DFT results

Task: estimate the DFT-r2SCAN result for Tb4CoCd (space group F-43m, No. 216).
Answer: Fermi velocity vF (rms) 0.23 ×10⁶ m/s, logarithmic average phonon frequency ω_log 8.8 meV, α²F(ω)/ω-weighted RMS phonon energy 10 meV, λ⟨ω²⟩ 55 meV², median phonon energy weighted by α²F(ω)/ω 8.7 meV and high-energy cut-off of the phonon spectrum 22 meV

Task: estimate the DFT-r2SCAN result for Pt2Sn3 (space group P63/mmc, No. 194).
Answer: Fermi velocity vF (rms) 0.94 ×10⁶ m/s, logarithmic average phonon frequency ω_log 8.4 meV, α²F(ω)/ω-weighted RMS phonon energy 11 meV, λ⟨ω²⟩ 53 meV², median phonon energy weighted by α²F(ω)/ω 8.2 meV and high-energy cut-off of the phonon spectrum 23 meV